Calculated properties

TiNbVSn (P4/nmm) was studied in DFT (r2SCAN), where its largest site-resolved magnetic moment equals 2.08 Bohr magnetons, its magnetisation μ$_{0M}$ equals 0.00 T, its magnitude of the spin polarization at the Fermi level equals 0.00 % and its energy gain of the FM state over the most stable alternative spin configuration equals -150 meV per magnetic atom.